TiS5 (space group Cmcm, #63) | MACE-MPA-0+D3(BJ) (machine-learned potential) | min. optical phonon freq. at Γ (imag. as negative): -65.89 1/cm
Bi2Ti2O7 (space group C2/m, #12), Cl_O, site 8j at 0.23 0.33 0.74 | HSE06 (remark: further charges may be stable) | charge-state transition level (+/0) referenced to the VBM: 3.22 eV | charge-state transition level (+/0) under the CBM: 0.64 eV
HfNb3C3Si (space group R3m, #160) | r2SCAN+SOC | density of states N(E) averaged over approximately E_F ± 0.2 eV: 0.451 states/eV per atom
YPt9Sn2 (space group P4/mmm, #123) | r2SCAN | C11: 272 GPa | C12: 174 GPa | C13: 176 GPa | C33: 275 GPa | C44: 83.1 GPa | C66: 81.9 GPa
6R-TaSe2, +1% uniaxial strain along [11-20] | r2SCAN+D3(BJ) | mean lateral strain ε_lat: -0.210 %
LiCo4CuSi2 (space group P4/mmm, #123) | r2SCAN (remark: the magnetic order is undecided) | net magnetic moment μ: 0.0 μ_B/atom
Pnma PtSi(101) on Pm-3m KNiF3(110) | r2SCAN+rVV10 with HSE06 band edges (remark: this method failed a lab check: a barrier's change between two metals on one substrate) | φ_Bn: 2.64 eV | φ_Bp: 3.60 eV
FeCo5Al6 (space group Cmmm, #65), (100) face, outermost layer FeCo5Al6, subsurface FeCo5Al6 | r2SCAN | work function φ: 4.8 eV
CuAlSnS4 (space group Imma, #74) | r2SCAN | ω_max: 422 1/cm | ω_LO,max at Γ: 419 1/cm | average phonon frequency ⟨ω⟩: 230 1/cm | θ_D (from mean phonon frequency): 441 K | max. phononic bandgap width: 0 1/cm | zero-point energy correction: 42.7 meV atom⁻¹
CuBr(110) covered by Ag(110) | r2SCAN+rVV10 | closest atomic contact across the interface: 2.68 angstrom | interfacial dipole shift: -0.698 eV
C4H10ClF2N (space group P2_1/c, #14) | r2SCAN+rVV10 shifted to the HSE06 gap | principal index of refraction at λ = 589 nm with vibration direction 30° from c: 1.57 | refractive index for 589 nm light polarised at an angle of 56° to the a-axis: 1.59 | refractive index along the b axis at 589 nm: 1.60
MgHf2Ir3 (space group P4/mmm, #123) | r2SCAN | imaginary part of the dielectric constant due to interband transitions at 3 eV: 15 | imaginary part of the dielectric constant due to interband transitions at 5 eV: 13
Sr2Rh5InB2 (space group P4/mbm, #127) | r2SCAN | imaginary part of the dielectric constant due to interband transitions at 3 eV: 10 | imaginary part of the dielectric constant due to interband transitions at 5 eV: 7.2
Ba2Pd4In3Sb (space group P-4m2, #115) | r2SCAN | electron occupation of the 5p subshell per barium atom: 6.0 | centre of gravity of the occupied Ba 5p states with respect to the Fermi energy: -13.62 eV | electron occupation of the 4d subshell per palladium atom: 9.4 | centre of gravity of the occupied Pd 4d states with respect to the Fermi energy: -2.95 eV | electron occupation of the 5s subshell per indium atom: 1.4 | centre of gravity of the occupied In 5s states with respect to the Fermi energy: -5.49 eV
La2Ni4P3 (space group I-4m2, #119) | r2SCAN | product of resistivity and electron mean free path along the least favourable axis: 101 ×10⁻¹⁶ Ω m²
HfTeSe (space group P3m1, #156) | r2SCAN+rVV10 | shear modulus: 22.1 GPa | E-modulus: 53.5 GPa | Poisson ratio: 0.21 | volumetric mass density: 7.60 g/cm3 | bulk modulus B: 26.9 GPa | elastic anisotropy index Aᵁ: 2.5